First-principles data

At the r²SCAN level, La4Al5Br2 (Cmmm, #65) shows an energy above the ground-state hull of 0.0 meV per atom, a cohesive energy per atom of 4.31 eV/atom, a DOS at EF of 0.42 per eV per atom, a γ_band of 10.8 mJ/(mol K²) and a mass density of 4.59 g cm⁻³.
At the PBEsol+DMFT level, LaYNi2Ge4 (Amm2, #38) ((001) in-plane biaxial strain of -0.75%) shows an electronic specific heat coefficient Cel/T of 9.024 mJ/(mol K²).
At the r2SCAN, harmonic, at constant volume level, Zr3Ga3Al (C2/m, #12) shows a harmonic heat capacity at 298 K by r2SCAN of 162.4 J/(mol K).
According to r²SCAN, NbRh4Pt4 (I4/mmm, #139) has an energy above the ground-state hull of 0.0 meV per atom, a cohesive energy per atom of 6.04 eV/atom, a DOS at EF of 0.79 per eV per atom, a γ_band of 16.83 mJ/(mol K²), a mass density of 16.09 g cm⁻³ and a ΔEf with SOC of -0.372 eV/atom.
According to r²SCAN, MoNi2Rh (Pnma, #62) has an energy above the ground-state hull of 0.0 meV per atom, a cohesive energy per atom of 5.23 eV/atom, a DOS at EF of 0.68 per eV per atom, a γ_band of 6.36 mJ/(mol K²) and a mass density of 10.56 g cm⁻³.
At the r2SCAN+rVV10 level, Sr2CaGaO (P4/mmm, #123) shows an energy above the ground-state hull of 70 meV per atom, a cohesive energy per atom of 3.85 eV/atom, a DOS at EF of 0.32 per eV per atom, a γ_band of 3.75 mJ/(mol K²) and a mass density of 4.02 g cm⁻³.
At the r2SCAN+rVV10 level, NbTeSe (P3m1, #156) shows an energy above the ground-state hull of 59 meV per atom, a cohesive energy per atom of 4.72 eV/atom, a DOS at EF of 0.71 per eV per atom, a γ_band of 5.01 mJ/(mol K²), a mass density of 6.77 g cm⁻³ and a ΔEf with SOC of -0.726 eV/atom.
According to r²SCAN, BaZnSn (P63/mmc) has an entropy of lattice vibrations at 50 K of 24.9 J/(mol K), an entropy of lattice vibrations at 100 K of 61.8 J/(mol K), an entropy of lattice vibrations at 200 K of 108.6 J/(mol K), an entropy of lattice vibrations at 298 K of 137.7 J/(mol K), an entropy of lattice vibrations at 600 K of 189.3 J/(mol K) and an entropy of lattice vibrations at 1000 K of 227.4 J/(mol K).
At the r²SCAN level, Ca2Pd4CuAs3 (P-4m2, #115) shows an energy above the ground-state hull of 58 meV per atom, a cohesive energy per atom of 4.03 eV/atom, a DOS at EF of 0.47 per eV per atom, a γ_band of 11.2 mJ/(mol K²) and a mass density of 7.14 g cm⁻³.
At the r²SCAN level, Hf2NbCu (P4/mmm) shows an energy above the ground-state hull of 107 meV per atom, a cohesive energy per atom of 5.77 eV/atom, a DOS at EF of 1.05 per eV per atom, a γ_band of 9.88 mJ/(mol K²), a mass density of 11.62 g cm⁻³ and a ΔEf with SOC of -0.011 eV/atom.
At the r2SCAN+rVV10 level, La2PbSe (I4_1/amd, #141) shows an energy above the ground-state hull of 2 meV per atom, a cohesive energy per atom of 5.11 eV/atom, a DOS at EF of 0.21 per eV per atom, a γ_band of 2.00 mJ/(mol K²), a mass density of 7.25 g cm⁻³ and a ΔEf with SOC of -1.580 eV/atom.
According to r²SCAN, Y4IrTe (Pnma, #62) has an energy above the ground-state hull of 21 meV per atom, a cohesive energy per atom of 5.23 eV/atom, a DOS at EF of 0.68 per eV per atom, a γ_band of 9.66 mJ/(mol K²), a mass density of 7.01 g cm⁻³ and a ΔEf with SOC of -0.911 eV/atom.
At the r²SCAN level, Y4Au2Zn (R-3m, #166) shows an energy above the ground-state hull of 91 meV per atom, a cohesive energy per atom of 4.14 eV/atom, a DOS at EF of 0.58 per eV per atom, a γ_band of 9.59 mJ/(mol K²), a mass density of 7.62 g cm⁻³ and a ΔEf with SOC of -0.630 eV/atom.
According to PBEsol, RbLuSe2 (R-3m) has a lowest optical phonon frequency at Γ (imaginary shown as negative) of 68.23 cm^-1, an average linear thermal expansion coefficient at 300 K of 15.59 10⁻⁶/K, an in-plane (⊥ c) coefficient of linear thermal expansion at 300 K of 13.32 10⁻⁶/K, a linear thermal expansivity along c at 300 K of 20.11 10⁻⁶/K, a Grüneisen constant γ at 300 K of 1.347 and a heat capacity at 300 K under constant pressure of 99.00 J/(mol K).
At the r²SCAN level, MnPd5Au2 (Pbam) shows an energy above the ground-state hull of 0.0 meV per atom, a cohesive energy per atom of 4.07 eV/atom, a DOS at EF of 0.54 per eV per atom, a γ_band of 10.24 mJ/(mol K²), a mass density of 13.12 g cm⁻³ and a ΔEf with SOC of -0.256 eV/atom.
According to PBEsol+DMFT, FeCo2B (Pnma, #62) ((100) in-plane biaxial strain of -1%) has an electronic specific heat coefficient Cel/T of 49.24 mJ/(mol K²).